r2SCAN+rVV10 gives Be3MnRbAs3 in P4mm a unit cell volume (Z = 2) of 300.5 Å³. HSE06 gives Cu2BaGeS4 in P3121 a unit cell volume of 526.3 Å³, a number of atoms in the cell of 24 and a volume per atom of 21.93 Å³. r2SCAN+rVV10 gives CuZn2AlTe4 in I-42m a cell volume (16 atoms) of 441.0 Å³ and a volume per atom of 27.56 Å³. PET-OMat-S (machine-learned potential) predicts that K3NaNb4O12 in Im-3m has a volume of the unit cell (40 atoms) of 528.9 Å³ and a volume per atom of 13.22 Å³. r2SCAN+U predicts that Ti2Cr2O7 in C2/m has a unit cell volume of 266.2 Å³ and a number of formula units Z of 2. r2SCAN gives Ti3Ca4O10 in I4/mmm a unit cell volume of 404.2 Å³, a number of formula units Z of 2 and a volume per atom of 11.89 Å³. PBEsol predicts that CoLi7 in I4/mmm has a unit cell volume (16 atoms) of 264.7 Å³ and a volume per atom of 16.55 Å³. r2SCAN+rVV10 gives Sr(ClO4)2·9H2O in Cmcm a cell volume V of 1359 Å³ and a number of formula units Z of 4. r2SCAN predicts that CsTlIn2ICl3 in Pm has a volume of the conventional unit cell (Z = 1) of 306.6 Å³. r2SCAN+rVV10 predicts that C18H24I2 in P-1 has a volume of the unit cell (44 atoms) of 374.9 Å³ and a volume per atom of 8.520 Å³. PET-MAD-S 1.6 (machine-learned potential) gives Pb3S2Te in P-3m1 a cell volume V (Z = 1) of 176.3 Å³ and a volume per atom of 29.39 Å³. HSEsol predicts that CuSiB6 in Pbcn has a volume of the unit cell of 559.4 Å³ and a number of formula units Z of 8. HSEsol predicts that CdTe in Pbca has a unit cell volume of 571.8 Å³, a number of formula units Z of 8 and a volume per atom of 35.74 Å³. PET-OMat-S (machine-learned potential) predicts that Ta2Ru2C3 in P-1 has a volume of the unit cell of 84.13 Å³ and a number of atoms in the cell of 7. r2SCAN+rVV10 predicts that Re3TlSe4Cl2 in P-1 has a unit cell volume of 472.0 Å³, a number of atoms in the cell of 20 and a volume per atom of 23.60 Å³. PET-MAD-S 1.6 (machine-learned potential) predicts that IrLiS2 in R-3m has a cell volume (hexagonal axes, 12 atoms) of 191.2 Å³ and a volume per atom of 15.94 Å³. r2SCAN+rVV10 predicts that SrH2Cl4 in Fdd2 has a volume of the conventional unit cell of 1356 Å³ and a number of atoms in the cell of 56. PET-MAD-S 1.6 (machine-learned potential) predicts that MgGaInSe2Te2 in C2 has a unit cell volume (Z = 2) of 427.1 Å³. r2SCAN+U predicts that Fe7TiO12 in R-3m has a volume of the unit cell (hexagonal axes, 120 atoms) of 1300 Å³. rVV10 predicts that L12 PbPt3 has a conventional cell volume of 73.37 Å³, a number of formula units Z of 1 and a volume per atom of 18.34 Å³. r2SCAN predicts that IrSc2O6 in P42/mnm has a conventional cell volume of 210.1 Å³ and a number of formula units Z of 2. r2SCAN+rVV10 predicts that ZrSc2Y2P3 in P-3m1 has a unit cell volume of 183.5 Å³ and a number of atoms in the cell of 8. PET-MAD-S 1.6 (machine-learned potential) gives α-WO3 in P4/ncc a volume of the unit cell (16 atoms) of 217.7 Å³ and a volume per atom of 13.61 Å³. PET-OMat-S (machine-learned potential) gives PdBa2Ge in R3m a unit-cell volume (hexagonal axes, 12 atoms) of 488.4 Å³. PBE predicts that NiTiGe in Pnma has a cell volume of 168.5 Å³ and a number of formula units Z of 4. MACE-MPA-0 (machine-learned potential) gives Al2InSb3 in Imm2 a unit cell volume of 381.1 Å³ and a number of formula units Z of 2. PET-OMat-S (machine-learned potential) gives PdPt in P-6m2 a volume of the unit cell (2 atoms) of 30.94 Å³ and a volume per atom of 15.47 Å³. r2SCAN gives CdMgCs4Ge2 in C2/m a unit cell volume of 673.3 Å³ and a number of formula units Z of 2. AM05 predicts that Ag2Y3La in P4/mmm has a cell volume V of 158.8 Å³ and a number of atoms in the cell of 6. r2SCAN predicts that SnSc2S4 in Pnma has a unit cell volume of 604.2 Å³ and a number of atoms in the cell of 28. HSE06 predicts that MoAl in I41/amd has a unit cell volume of 117.8 Å³ and a number of atoms in the cell of 8. PBEsol predicts that Al2InLuAs4 in P4/mmm has a unit-cell volume (Z = 1) of 164.6 Å³.